First-principles data

formula, symmetry, method, result
Al4CO4, Cmc21, MACE-MPA-0+D3(BJ) (machine-learned potential), conventional cell volume (36 atoms) 444.2 Å³; volume per atom 12.34 Å³
TaScLa2, Pmm2, LDA, conventional cell volume (4 atoms) 97.60 Å³
PdPtCuTa, I-4m2, optPBE-vdW, conventional cell volume (8 atoms) 121.8 Å³
half-Heusler FeNbSb, -, HSEsol, conventional cell volume (Z = 4) 199.0 Å³
PaTl2Te3O12, R-3m, r²SCAN, "conventional cell volume (hexagonal axes, Z = 3) 894.2 Å³; volume per atom 16.56 Å³"
SiSn, Pmma, SevenNet-l3i5+D3(BJ) (machine-learned potential), conventional cell volume 105.9 Å³; number of formula units Z 2
Al5NiTi2, P2, EAM (force field), conventional cell volume (Z = 1) 130.4 Å³
Al3AsP2, Cmc21, r2SCAN+rVV10, conventional cell volume 506.6 Å³; number of atoms in the cell 24
TaScS6, Pm, rev-vdW-DF2, conventional cell volume 155.0 Å³; number of formula units Z 1
ScLu3S3O4, Amm2, SevenNet-l3i5 (machine-learned potential), conventional cell volume 342.2 Å³; number of atoms in the cell 22
Cs2AuInBr6, Fm-3m, MACE-MPA-0 (machine-learned potential), conventional cell volume 1412 Å³; number of atoms in the cell 40; volume per atom 35.29 Å³
ordered Cd0.5Hg0.5Te, P3m1, PBEsol, conventional cell volume (4 atoms) 137.4 Å³; volume per atom 34.36 Å³